First-principles data

Within r²SCAN+rVV10, Cs2Au2SnS4 (space group Fddd) is found to have a mean on site force constant (Cs) of 27 N/m, a mean on site force constant (Au) of 128 N/m, a mean on site force constant (Sn) of 223 N/m and a mean on site force constant (S) of 131 N/m.
Electrons in Ba4Bi2O (space group P21/m) was studied in r²SCAN + SOC (remark: The undoped crystal's own electrons and holes change the coefficient by 10 μV/K or more up to 10¹⁹ per cm³ at 900 K, and the second set's often at heavier doping and lower temperature too. Those values hang on the gap, and on giving electrons and holes the same relaxation time. r2SCAN usually makes a gap too narrow. HSE06 gives these bands a gap of 0.61 eV), where its Seebeck coefficient at 900 K (doping 1e+18 per cm³) equals -212 μV/K, its Seebeck coefficient at 900 K (doping 1e+19 per cm³) equals -375 μV/K, its Seebeck coefficient at 900 K (doping 1e+20 per cm³) equals -215 μV/K and its Seebeck coefficient at 900 K (doping 1e+21 per cm³) equals -68 μV/K.
Within r²SCAN, Ca2RhIrN2 (space group Pmmm) is found to have a permittivity at 633 nm (ε1) of -4.1 and a permittivity at 633 nm (ε2) of 5.1.
Within r²SCAN, Cd at the Ag position in ordered Sr0.75Ca0.25Ag (space group P4/mmm) (1 out of 16) is found to have a density of states within about 0.4 eV of the Fermi level of 0.686 states/eV per atom.
La2Ir4GaGe3 (space group P-4m2) was studied in r²SCAN, where its electrons per atom (filled shells, Ge 4p) equals 2.8 and its band centre from the Fermi level (filled shells, Ge 4p) equals -3.99 eV.
ZnCr2Te4 (space group Fd-3m) (300 K) was studied in r²SCAN+rVV10, where its lattice thermal conductivity equals 9.8 W/(m K), its isotopically pure lattice thermal conductivity equals 10 W/(m K), its lattice thermal conductivity in 100 nm grains equals 4.2 W/(m K), its lattice thermal diffusivity equals 6.5 mm²/s, its isochoric heat capacity equals 1.52 MJ/(m³ K) and its heat capacity weighted anharmonic linewidth percent of frequency equals 0.61.
the YF3(111)/Au(111) interface was studied in r²SCAN+rVV10 (remark: this method failed a lab check: a work of adhesion's change between two substrates), where its work of separation equals 0.490 J/m², its work of adhesion (at most twice the metal's surface energy) equals 0.486 J/m² and its contact angle equals 127 degrees.
Cu8In2SnPbSb4 (space group Cmmm) was studied in GGA-PBEsol (remark: doubtful: it relaxed to a cell whose proportions differ from the given one's by over 8%), where its density of states within about 0.4 eV of the Fermi level equals 0.401 states/eV per atom.
TiVAg (space group I4/mmm) was studied in r²SCAN, where its interband ε2 (3 eV) equals 15 and its interband ε2 (5 eV) equals 6.8.
the (001) CuAu-type copper indium sulfide surface (a half-occupied layer of Cu termination above S, from the bulk band edges) was studied in HSE, where its surface ionization energy equals 5.5 eV. In experiments on CuInS2 (I-42d), the surface ionisation energy is 5.05 eV.
Within HSE, InNbO3 (space group P4mm) is found to have a calculated smallest direct gap of 2.632 eV.
Ca3Mg2Pd3 (space group P63/mcm) was studied in r²SCAN, where its states at the Fermi level equals 0.40 per eV per atom.
ordered ZrSn0.25Si0.25Ge0.5 (space group Cm) was studied in PET-OMat-S (machine-learned potential), where its transverse speed of sound in a polycrystal equals 2.925 km/s and its elastic Debye temperature equals 359.0 K.
Within r²SCAN+rVV10, Bi2Te2O7 (space group C2/m) (remark: doubtful) is found to have a mean electron mass of 0.71 electron masses.
Within r²SCAN, the (100) RbO8 surface (space group C2/m) (14.0 Å thick film) is found to have a density of states within about 0.2 eV of the Fermi level of 0.379 states/eV per atom.
ScAlSe3 (space group Pnma) (600 K) was studied in r²SCAN+rVV10, where its lattice thermal conductivity equals 3.6 W/(m K), its isotopically pure lattice thermal conductivity equals 3.6 W/(m K), its lattice thermal conductivity in 100 nm grains equals 2.4 W/(m K), its lattice thermal diffusivity equals 2.3 mm²/s, its isochoric heat capacity equals 1.57 MJ/(m³ K) and its heat capacity weighted anharmonic linewidth percent of frequency equals 2.3.
Zr12AlSn3 (space group P4/mmm) was studied in r²SCAN, where its width of hyperbolic range equals 0.00 eV and its mean interband ε2 from 800 to 2500 nm equals 47.
Within r²SCAN, YFe6Si6 (space group P6/mmm) is found to have a largest spin moment within a sphere of 2.31 μB and a best other order less best altermagnet of -287 meV per magnetic atom.
Y2Pt3AgSn4 (space group P-4m2) was studied in r²SCAN, where its unscreened plasma energy of free electrons equals 5.08 eV, its least unscreened plasma energy over polarisations equals 5.01 eV, its lowest plasmon equals 13.46 eV, its sunlight absorbed by an opaque piece equals 44 %, its daylight through a 10 nm film equals 32 % and its width of hyperbolic range equals 0.00 eV.
Nb5Mn4Fe (space group P4/mmm) was studied in r²SCAN + SOC, where its orbital moments (spins along c, Fe) equals 0.031 μB.
Gd2AlGe6 (space group C2/m) was studied in r²SCAN, where its elastic constant (C46) equals 0.8 GPa.
Within r²SCAN+rVV10, RbBaAlTe3 (space group Cmcm) is found to have a mean Bader charge (Rb) of 0.80 e, a mean Bader charge (Ba) of 1.41 e, a mean Bader charge (Al) of 1.88 e and a mean Bader charge (Te) of -1.36 e.
FeF4 (space group P21/c) was studied in r²SCAN+U+rVV10, where its gap slope with pressure equals -2.1 meV/GPa, its calculated gap slope with log volume equals 0.06 eV, its calculated least direct gap slope with log volume equals 0.30 eV, its log moment slope with log volume equals 0.04 and its hydrostatic bulk modulus equals 26.3 GPa.
Within HSE, Ga at the Sn position in SnPSe3 (space group P21/c) (1 out of 8) is found to have a substitution energy of 1.0 eV.